Simulation summary

With r²SCAN+rVV10, we obtain for Ag<sub>12</sub>Cd<sub>12</sub>Ga<sub>11</sub>CmTe<sub>36</sub> (space group Cm) (remark: the magnetic order is undecided) a largest atomic moment of 6.81 μB, a magnetisation of 0.04 T and a lead of parallel spins over the best other order of 0.0 meV per magnetic atom.
Calculations on Fe<sub>3</sub>Rh<sub>3</sub>Pt<sub>2</sub> (space group P4/mmm) with r²SCAN (remark: the magnetic order is undecided) yield a largest atomic moment of 3.35 μB, a magnetisation of 0.00 T, a size of the spin polarisation at Fermi level of 0.00 % and a lead of parallel spins over the best other order of -16.9 meV per magnetic atom.
Calculations on CrNi2Ga2 (space group Pm) with r²SCAN yield a largest atomic moment of 2.66 μB, a magnetisation of 0.00 T and a size of the spin polarisation at Fermi level of 4 %.
With r²SCAN, we obtain for Ta<sub>2</sub>FeCo<sub>5</sub>B<sub>2</sub> (space group P4/mbm) a largest atomic moment of 3.09 μB, a magnetisation of 0.94 T, a size of the spin polarisation at Fermi level of 76 % and a lead of parallel spins over the best other order of 48 meV per magnetic atom.
Calculations on Mn<sub>4</sub>SiO<sub>10</sub> (space group P4<sub>2</sub>/mnm) with r²SCAN+U yield a largest atomic moment of 2.52 μB, a magnetisation of 0.00 T and a lead of parallel spins over the best other order of -31 meV per magnetic atom.
In the lab, CrCl2 (distorted rutile, Pnnm) shows an ordered moment of 3.86 μB (for Cr). With r²SCAN+rVV10, we obtain for CrCl<sub>2</sub> (space group Cmc2<sub>1</sub>) a largest atomic moment of 3.40 μB, a magnetisation of 0.00 T and a lead of parallel spins over the best other order of -27.5 meV per magnetic atom.
Calculations on FeIr (space group Pm-3m) with r²SCAN yield a largest atomic moment of 3.35 μB, a magnetisation of 0.00 T, a size of the spin polarisation at Fermi level of 0.00 % and a lead of parallel spins over the best other order of -138 meV per magnetic atom.
With r²SCAN, we obtain for NiIr<sub>3</sub>Zn<sub>4</sub> (space group Im-3m) a largest atomic moment of 0.55 μB, a magnetisation of 0.07 T, a size of the spin polarisation at Fermi level of 11 % and a lead of parallel spins over the best other order of 9 meV per magnetic atom.
With r²SCAN, we obtain for BaSr2O (space group Fd-3m) a largest atomic moment of 0.36 μB, a magnetisation of 0.00 T, a size of the spin polarisation at Fermi level of 0.00 % and a lead of parallel spins over the best other order of -54 meV per magnetic atom.
Calculations on MgMnPt (space group P4/nmm) with r²SCAN yield a largest atomic moment of 3.95 μB, a magnetisation of 0.00 T, a size of the spin polarisation at Fermi level of 0.00 % and a lead of parallel spins over the best other order of -239 meV per magnetic atom.
With r²SCAN, we obtain for BaZrNbSe5 (space group P1) a largest atomic moment of 0.78 μB, a magnetisation of 0.00 T, a size of the spin polarisation at Fermi level of 0.00 % and a lead of parallel spins over the best other order of -7 meV per magnetic atom.
With r²SCAN, we obtain for Ni<sub>4</sub>Al<sub>2</sub>Ti<sub>9</sub>O<sub>25</sub> (space group P2<sub>1</sub>/m) a largest atomic moment of 1.61 μB, a magnetisation of 0.00 T and a lead of parallel spins over the best other order of -4 meV per magnetic atom.
With r²SCAN+rVV10, we obtain for VOSe (space group C2/m) (remark: the magnetic order is undecided) a largest atomic moment of 1.39 μB, a magnetisation of 0.24 T, a size of the spin polarisation at Fermi level of 90 % and a lead of parallel spins over the best other order of 2 meV per magnetic atom.
Calculations on GdAsO (space group Amm2) with r²SCAN (remark: the magnetic order is undecided) yield a largest atomic moment of 6.85 μB, a magnetisation of 0.00 T, a size of the spin polarisation at Fermi level of 0.00 % and a lead of parallel spins over the best other order of -4.2 meV per magnetic atom.
Calculations on CrNb<sub>12</sub>O<sub>10</sub> (space group P4/mmm) with r²SCAN yield a largest atomic moment of 3.06 μB, a magnetisation of 0.00 T, a size of the spin polarisation at Fermi level of 0.00 % and a lead of parallel spins over the best other order of -7 meV per magnetic atom.
Calculations on Ca16La7BeSb8O48 (space group P1) with r²SCANh (remark: the magnetic order is undecided) yield a largest atomic moment of 0.69 μB and a magnetisation of 0.01 T.